Calculated properties

Within DFT (r2SCAN), orthorhombic TiY2O5 is found to have a unit cell volume of 428.5 Å³ and a number of formula units Z of 4.
Fr2SeF6 [P-3m1] was studied in DFT (r2SCAN), where its conventional cell volume (Z = 1) equals 182.1 Å³.